Simulation summary

r²SCAN gives the 99Ru Mössbauer spectrum of LuRu₃O₉ in No. 11 a mean isomer shift δ with respect to metallic ruthenium of 0.03 mm/s. r²SCAN gives the 99Ru Mössbauer spectrum of Zr2Ru3Si4 in C2/c a mean isomer shift δ with respect to metallic ruthenium of -0.35 mm/s.